## MgHfBi (space group P4/nmm)
r2SCAN+SOC results
formation energy: -0.28 eV/atom

## HfCuSiAs (space group P4/nmm)
DFT (PBEsol) results
formation energy: -0.60 eV/atom

## In1.5Sc0.5Si2O7 (space group C2/m), randomly mixed alloy
r2SCAN meta-GGA results
formation energy: -2.74 eV/atom

## CdZrAg (space group P63/mmc)
LAK results
formation energy: 0.02 eV/atom

## Mg3NbAu4 (space group P4/mmm)
DFT (PBEsol) results
formation energy: -0.45 eV/atom

## V6(P3O10)(P2O7)2 (space group P21/m)
r2SCAN+U results
formation energy: -2.47 eV/atom

## Ta2SiGe (space group P2/m)
HSE06 hybrid DFT results
formation energy: -0.20 eV/atom

## AsTeF (space group P21)
r2SCAN+rVV10 results
formation energy: -0.99 eV/atom

## La4CuAl3O12 (space group R-3c)
r2SCAN meta-GGA results
formation energy: -3.25 eV/atom

## Sc2InTe (space group P63/mmc)
r2SCAN meta-GGA results
formation energy: -0.80 eV/atom

## C7H3N2O6Rb (space group C2/c)
r2SCAN+rVV10 results
formation energy: -0.42 eV/atom

## Ag2N2C2SO (space group Pm)
rev-vdW-DF2 results
formation energy: 0.00 eV/atom

## Ca2RhZn3 (space group P63/mmc)
r2SCAN meta-GGA results
formation energy: -0.44 eV/atom

## In3AlAs2Sb2 (space group Fmm2)
HSE06 hybrid DFT results
remark: doubtful: it includes the strain energy of another functional's geometry
formation energy: -0.31 eV/atom

## K4Sn3GeO6 (space group R3)
r2SCAN+rVV10 results
formation energy: -1.64 eV/atom

## V2AtCl5 (space group Pm)
r2SCAN+U+rVV10 results
formation energy: -1.25 eV/atom

## KNaC2N2 (space group C2/c)
r2SCAN meta-GGA results
formation energy: -0.38 eV/atom

## Ti2Nb3Ru5 (space group C2/m)
r2SCAN meta-GGA results
formation energy: -0.49 eV/atom

## Sm2ScAu3Sb4 (space group I-42d)
r2SCAN meta-GGA results
formation energy: -0.87 eV/atom

## Mg2PbGe3Sn2Se8 (space group C2/m)
PET-OMat-S (machine-learned potential) results
formation energy: -0.53 eV/atom

## TaVSi4 (space group P4/mmm), superlattice with a 1 + 1 repeat
rMS-RPBEl results
formation energy: -0.37 eV/atom

## HfVSe2S2 (space group P3m1), 4 + 4 superlattice
rMS-RPBEl results
remark: doubtful: it includes the strain energy of another functional's geometry
formation energy: -0.98 eV/atom

## rhombohedral Sb2Te3 (space group R-3m)
PET-MAD (a learned potential that was trained on r2SCAN), at its own relaxed structure and not DFT's results
formation energy: -0.16 eV/atom
experimental value: formation enthalpy = -56.49 kJ/mol (273 K, metal solution calorimetry)

## lorándite TlAsS2
MS2 results
formation energy: -0.28 eV/atom